Simulation summary

With r2SCAN+rVV10, we obtain for P63/mmc MoSe2(0001) on Cm AlGa3N4(010) [wurtzite (11-20)] a work of separation of 0.39 J/m², a shortest distance across of 3.04 Å and an interface dipole of -0.36 eV. With r2SCAN+rVV10, we obtain for the CuPd(110)/YAlO3(100) (orthorhombic perovskite structure) interface (remark: this method failed a lab check: a work of adhesion's change between two substrates) a work of separation of 1.39 J/m², a work of adhesion (at most twice the metal's surface energy) of 1.39 J/m² and a contact angle of 107 degrees. With r2SCAN+rVV10, we obtain for P63/mmc Mg(0001) on Pm-3m HoTl(110), fit 2 a work of separation of 1.41 J/m², a shortest distance across of 2.87 Å and a contact potential of 0.0122 eV. With r2SCAN+rVV10, we obtain for PbTe(111) [Fm-3m]/ZnS(0001)A [P6_3mc] [4H polytype] a work of separation of 0.35 J/m², a shortest distance across of 2.62 Å and an interface dipole of -0.73 eV. Calculations on CdSiAs2(101) [I-42d]/CdSnP2(101) [I-42d] with r2SCAN+rVV10 yield a work of separation of 1.61 J/m², a shortest distance across of 2.26 Å and an interface dipole of 0.02 eV. With r2SCAN+rVV10, we obtain for Fm-3m Ni(111) on P-3m1 CaMg2As2(0001) (remark: this method failed a lab check: work of separation) a work of separation of 1.57 J/m². Calculations on I41/amd Zr9S2(001) on Pca21 ZrO2(100) with r2SCAN+rVV10 (remark: this method failed a lab check: work of separation) yield a work of separation of 2.79 J/m². With r2SCAN+rVV10, we obtain for Pm-3m SrTiO3(110) on Cmc21 ZrGeTe4(010) a work of separation of 0.364 J/m², a shortest distance across of 2.79 Å and an interface dipole of 0.0809 eV. With r2SCAN+rVV10, we obtain for CoSi(100) [P2_13]/RhSi(100) [P2_13] a work of separation of 2.90 J/m², a shortest distance across of 2.19 Å and a contact potential of 0.05 eV. With r2SCAN+rVV10, we obtain for GeTe(11-20) [R3m]/BaBr2(100) [Pnma] a work of separation of 0.26 J/m², a shortest distance across of 2.87 Å and an interface dipole of -0.04 eV. Calculations on Fm-3m Pt(111) on Pm-3m ZrRu(100), fit 4 with r2SCAN+rVV10 yield a work of separation of 5.51 J/m², a shortest distance across of 2.60 Å and a contact potential of 1.50 eV. With r2SCAN+rVV10, we obtain for CaMg2Sb2(0001) [P-3m1]/Ba4As2O(101) [I4/mmm] a work of separation of 0.851 J/m², a shortest distance across of 2.53 Å and an interface dipole of 1.41 eV. Calculations on LiTa3O8(110) [C2/c]/Cs2PbCl6(110) [Fm-3m] with r2SCAN+rVV10 yield a work of separation of 0.28 J/m², a shortest distance across of 2.44 Å and an interface dipole of 0.90 eV. Calculations on P312 SrGeTeO6(0001) on P63/mmc BN(0001) with r2SCAN+rVV10 yield a work of separation of 0.348 J/m², a shortest distance across of 2.98 Å and an interface dipole of -0.134 eV. With r2SCAN+rVV10, we obtain for Ru5Si3(010) [Pbam]/Sb(01-15) [R-3m] a work of separation of 1.83 J/m², a shortest distance across of 2.50 Å and a contact potential of 0.643 eV. With r2SCAN+rVV10, we obtain for YSi(111) [Cmcm]/HfSiS(001) [P4/nmm] a work of separation of 1.11 J/m², a shortest distance across of 2.61 Å and a contact potential of -1.06 eV. Calculations on I4/mmm XeF2(101) on R-3m CaCN2(01-12), fit 2 with r2SCAN+rVV10 yield a work of separation of 0.408 J/m², a shortest distance across of 2.38 Å and an interface dipole of 0.316 eV. Calculations on V3S(110) [I-42m]/Ta(110) [Im-3m] with r2SCAN+rVV10 yield a work of separation of 4.00 J/m², a shortest distance across of 2.50 Å and a contact potential of -1.40 eV. With r2SCAN+rVV10, we obtain for BaO2(110) [I4/mmm]/BaTiF6(11-20) [R-3m] a work of separation of 0.431 J/m², a shortest distance across of 2.59 Å and an interface dipole of -1.52 eV. Calculations on GaSb(110) [F-43m]/BaMg2Bi2(0001) [P-3m1] with r2SCAN+rVV10 yield a work of separation of 0.563 J/m², a shortest distance across of 2.73 Å and an interface dipole of 0.759 eV. With r2SCAN+rVV10, we obtain for the Rh(001)/Si-terminated La2SiO5(010) (X1 oxyorthosilicate structure) interface (remark: this method failed a lab check: a work of adhesion's change between two substrates) a work of separation of 1.13 J/m², a work of adhesion (at most twice the metal's surface energy) of 1.13 J/m² and a contact angle of 129 degrees. Calculations on P2/c InTaO4(110) on Cmc21 Cs2S3(010) with r2SCAN+rVV10 yield a work of separation of 0.714 J/m², a shortest distance across of 2.53 Å and an interface dipole of 1.48 eV. Calculations on YB4(100) [P4/mbm]/SrZnF4(112) [I4_1/a] with r2SCAN+rVV10 (remark: this method failed a lab check: work of separation) yield a work of separation of 1.58 J/m². With r2SCAN+rVV10, we obtain for Lu(10-10) [P6_3/mmc]/SrSnO3(010) [Pnma] (remark: this method failed a lab check: work of separation) a work of separation of 1.67 J/m². Calculations on ScPt(110) [Pm-3m]/Cu(111) [Fm-3m] with r2SCAN+rVV10 yield a work of separation of 2.83 J/m², a shortest distance across of 2.49 Å and a contact potential of -1.23 eV. Calculations on the Na(110)/Hf-terminated SrHfO3(101) (orthorhombic perovskite structure) interface with r2SCAN+rVV10 (remark: this method failed a lab check: a work of adhesion's change between two substrates) yield a work of separation of 0.82 J/m², a work of adhesion (at most twice the metal's surface energy) of 0.53 J/m² and a contact angle of 0 degrees. Calculations on Sn(100) [I4_1/amd]/MoO2(10-1) [P2_1/c], coincidence cell 4 with r2SCAN+rVV10 yield a work of separation of 0.720 J/m², a shortest distance across of 2.17 Å and a contact potential of -0.626 eV. With r2SCAN+rVV10, we obtain for Fm-3m Li2O(111) on R-3 Te4O9(0001) a work of separation of 0.57 J/m², a shortest distance across of 2.00 Å and an interface dipole of -1.15 eV. With r2SCAN+rVV10, we obtain for AlN(10-10) [P6_3mc]/ZnSiN2(100) [Pna2_1] a work of separation of 4.65 J/m², a shortest distance across of 1.78 Å and an interface dipole of -0.744 eV. With r2SCAN+rVV10, we obtain for Sn(100) [I4_1/amd]/ScNi2(100) [Fd-3m], coincidence cell 3 a work of separation of 2.76 J/m², a shortest distance across of 2.41 Å and a contact potential of -0.242 eV. With r2SCAN+rVV10, we obtain for the Ni(111)/Nb2O5(100) (B-type pentoxide structure) interface (remark: this method failed a lab check: a work of adhesion's change between two substrates) a work of separation of 1.21 J/m², a work of adhesion (at most twice the metal's surface energy) of 1.21 J/m² and a contact angle of 121 degrees. With r2SCAN+rVV10, we obtain for the Ru(0001)/Li2O(111) (antifluorite structure) interface (remark: this method failed a lab check: a work of adhesion's change between two substrates) a work of separation of 0.680 J/m², a work of adhesion (at most twice the metal's surface energy) of 0.683 J/m² and a contact angle of 142 degrees.